DFT results

r2SCAN+rVV10 run on Ca2Bi in I4/mmm, tetragonal, for T = 300 K finished: cubic anharmonicity of the forces at classical thermal amplitudes as a percentage of the harmonic term = 18, % of heat-carrying phonon scattering from 4ph processes = 7, percentage of lattice thermal conductivity from wave-like tunnelling = 4
AM05 run on KYIn2I6 in R3, rhombohedral (remark: doubtful: it includes the strain energy of another functional's geometry) finished: formation energy from the elements = -1.1 eV atom⁻¹